Simulation summary

rev-vdW-DF2 run on HgCs4P2 in R-3m finished: volume of the unit cell (hexagonal axes, 21 atoms) = 949.1 Å³, volume per atom = 45.20 Å³
BEEF-vdW run on CoOBr in Pmmn finished: volume of the unit cell (6 atoms) = 102.5 Å³
DFT (r2SCAN) run on CrTa in Pm-3m finished: volume of the unit cell (2 atoms) = 29.26 Å³, volume per atom = 14.63 Å³
r²SCAN+rVV10 run on Yb2LuCuSe4 in Cmc21 finished: volume of the unit cell (Z = 4) = 727.4 Å³
DFT-PBEsol run on Ta5Mn4Rh in P4/mmm finished: volume of the unit cell = 142.2 Å³, number of atoms in the cell = 10
DFT-PBEsol run on Al2Ti4CP in P-3m1 finished: volume of the unit cell (Z = 1) = 119.4 Å³
DFT (r2SCAN) run on C14 MgCo2 in P63/mmc finished: volume of the unit cell = 158.3 Å³, number of atoms in the cell = 12
DFT-PBEsol run on Co3CuN in Pm-3m finished: volume of the unit cell (Z = 1) = 49.82 Å³
PBE+D3(BJ) run on ZrS2 in P63mc finished: volume of the unit cell (Z = 2) = 132.7 Å³
DFT (r2SCAN) run on Al3Ti2C4 in P6_3/mmc finished: volume of the unit cell = 193.5 Å³, number of atoms in the cell = 18
DFT (r2SCAN) run on Cr2SiO4 in Fddd finished: volume of the unit cell (Z = 8) = 609.8 Å³
DFT-PBEsol run on InAgEu6 in P-6m2 finished: volume of the unit cell = 243.9 Å³, number of atoms in the cell = 8
DFT-PBEsol run on Zn6Pd3TiZr2 in Imm2 finished: volume of the unit cell = 365.8 Å³, number of atoms in the cell = 24
MACE-MPA-0 (machine-learned potential) run on Lu3As2Bi in P-3m1 finished: volume of the unit cell (Z = 1) = 150.8 Å³, volume per atom = 25.14 Å³
DFT-PBEsol run on thallium antimony telluride in R-3m finished: volume of the unit cell (hexagonal axes, 12 atoms) = 388.6 Å³
DFT (LDA) run on AuCaSrSb in F-43m finished: volume of the unit cell (Z = 4) = 420.0 Å³
DFT (r2SCAN) run on Fe4AsP in Imma (remark: not the ground state; doubtful) finished: volume of the unit cell = 312.8 Å³, number of formula units Z = 4
r²SCANh run on AlBeMgCuS4 in Pc finished: volume of the unit cell (16 atoms) = 292.8 Å³
AM05 run on AlYSbAsO8 in I-4m2 finished: volume of the unit cell = 297.5 Å³, number of formula units Z = 2
DFT-PBE run on Al4Ir3Si3 in Im-3m finished: volume of the unit cell = 646.0 Å³, number of formula units Z = 4
DFT-PBEsol run on Co2PtPd in P4/nmm finished: volume of the unit cell (Z = 2) = 102.0 Å³, volume per atom = 12.75 Å³
hybrid DFT (HSE06) run on LiB3S5 in P1 finished: volume of the unit cell (Z = 1) = 165.7 Å³
PET-OMat-S (machine-learned potential) run on VMnO4 in Cmmm finished: volume of the unit cell = 120.5 Å³, number of atoms in the cell = 12
PET-OMat-S (machine-learned potential) run on Ga4AlAsBi4 in Imm2 finished: volume of the unit cell = 632.8 Å³, number of atoms in the cell = 20
revPBE+D3 run on YFe3 in R-3m finished: volume of the unit cell (hexagonal axes) = 522.7 Å³, number of atoms in the cell = 36, volume per atom = 14.52 Å³
DFT (r2SCAN) run on monoclinic calcium gallate finished: volume of the unit cell (Z = 8) = 740.3 Å³
r²SCAN+SOC run on RuIr5Ta2Ge4 in I4/mmm finished: volume of the unit cell = 351.0 Å³, number of formula units Z = 2
DFT (r2SCAN) run on ReP2 in C2/m finished: volume of the unit cell = 173.4 Å³, number of formula units Z = 4
PET-MAD-S 1.6 (machine-learned potential) run on Au2Al in C2/m finished: volume of the unit cell (Z = 4) = 206.0 Å³
DFT (r2SCAN) run on potassium metagallate in Pbca finished: volume of the unit cell = 961.9 Å³, number of formula units Z = 16
PET-OMAD-S (machine-learned potential) run on In3As2Sb in Imm2 finished: volume of the unit cell = 362.8 Å³, number of formula units Z = 2
r²SCAN+D4 run on tungsten disulphide in P-6m2 finished: volume of the unit cell = 59.61 Å³, number of formula units Z = 1